formula	symmetry	functional	ω_upper/ω_lower for the first phonon band gap (PBEsol, 1 if none)	phonon zero-point energy (ZPE) with the PBEsol functional [meV atom⁻¹]	PBEsol vibrational entropy S_vib at 298 K [J/(mol K)]
CaNaCl3	No. 44	PBEsol, harmonic	1	27.8	182.5